Calculated properties

At the r2SCAN+rVV10 level, ordered Hg0.5Cd1.5GeS4(101) surface [P-4, tetragonal] shows a surface ionisation energy I at the semilocal level of 6.67 eV and a surface electron affinity (semilocal DFT) of 4.47 eV.
According to r2SCAN+rVV10, Ba2MgO3(010) surface [C2/c, monoclinic] has a surface ionisation energy I at the semilocal level of 3.17 eV and a surface electron affinity (semilocal DFT) of -0.88 eV.
According to r2SCAN, MgAl2GeN4(110) surface [Pmn2_1, orthorhombic] has a surface ionisation energy I at the semilocal level of 5.56 eV and a surface electron affinity (semilocal DFT) of 1.49 eV.
At the r2SCAN level, Ba2OTe(001) surface [P4/nmm, tetragonal] shows a surface ionisation energy I at the semilocal level of 4.18 eV and a surface electron affinity (semilocal DFT) of 1.98 eV.
At the r2SCAN+rVV10 level, PbThO4(12-1) surface [C2/c, monoclinic] shows a surface ionisation energy I at the semilocal level of 6.88 eV and a surface electron affinity (semilocal DFT) of 4.81 eV.
At the r2SCAN+rVV10 level, the (010) surface of ZnAlSbTe [Pmn21] (against: TiO2) shows a surface ionisation energy I at the semilocal level of 4.92 eV and a surface electron affinity (semilocal DFT) of 3.15 eV.